| Formula | Symmetry | Functional | Remark | Result |
|---|---|---|---|---|
| barium disilicate | P3$_{1}$21 | DFT (r2SCAN) | - | unit cell volume 345.1 Å³; number of atoms in the cell 24 |
| Hf$_{3}$Ni$_{2}$Si$_{3}$Ge | Cm | DFT-PBEsol | - | unit cell volume (18 atoms) 269.0 Å³; volume per atom 14.94 Å³ |
| Mn$_{2}$FeAl$_{3}$ | P4/mmm | DFT (r2SCAN) | doubtful: it relaxed to a cell whose proportions differ from the given one's by over 8% | unit cell volume 77.64 Å³; number of formula units Z 1 |
| AgNb$_{2}$F$_{12}$ | P$\bar{1}$ | r²SCAN+rVV10 | - | unit cell volume 205.1 Å³; number of atoms in the cell 15 |
| Cs$_{3}$Au$_{3}$Sb$_{2}$ | R$\bar{3}$m | r²SCAN+rVV10 | - | unit cell volume (hexagonal axes, 24 atoms) 861.1 Å³; volume per atom 35.88 Å³ |
| Cu$_{2}$Si | P$\bar{6}$2m | DFT-PBEsol | - | unit cell volume 107.4 Å³; number of formula units Z 3 |
| Sc$_{2}$PdZn | Fm$\bar{3}$m | rev-vdW-DF2 | - | unit cell volume (16 atoms) 290.3 Å³; volume per atom 18.14 Å³ |
| Sr2SnO4 | Cmce | DFT (r2SCAN) | - | unit cell volume (Z = 4) 416.2 Å³ |
| Y9Hf10N20 | P-1 | DFT (r2SCAN) | - | unit cell volume (Z = 1) 511.7 Å³ |
| SrCa$_{10}$Mg$_{2}$ | Fmmm | DFT (r2SCAN) | - | unit cell volume (Z = 4) 2173 Å³; volume per atom 41.79 Å³ |
| ThPd$_{2}$Ge$_{2}$ | I4/mmm | DFT (r2SCAN) | - | unit cell volume (Z = 2) 189.4 Å³; volume per atom 18.94 Å³ |
| 4H-tin disulfide | P6$_{3}$mc | PBEsol+D3 | - | unit cell volume 131.5 Å³; number of formula units Z 2 |